Simulation summary

r2SCAN, against HSE06's band edges run on chalcopyrite Ga2AsP (I-42d), interstitial H finished: defect's donor level, below the conduction-band bottom = 1.01 eV, defect's acceptor level, above the valence-band top = 1.03 eV, defect's deepest level, from the nearer band edge = 1.01 eV, formation energy of interstitial H⁺ at the valence-band top = 1.28 eV
r2SCAN, against HSE06's band edges run on Ag2CdGeS4 (Pna21), B on Ge's site finished: defect's donor level, below the conduction-band bottom = 1.55 eV, defect's acceptor level, above the valence-band top = 0.45 eV, defect's deepest level, from the nearer band edge = 0.45 eV
r2SCAN, against HSE06's band edges run on Al2O3 (Pbcn), Cr on Al's site finished: defect's donor level, below the conduction-band bottom = 5.61 eV, defect's acceptor level, above the valence-band top = 5.96 eV, defect's deepest level, from the nearer band edge = 1.88 eV
r2SCAN+rVV10, against HSE06's band edges run on Mg4Se3S (#160), P_{i} finished: defect's donor level, below the conduction-band bottom = 2.35 eV, defect's acceptor level, above the valence-band top = 2.35 eV, defect's deepest level, from the nearer band edge = 1.34 eV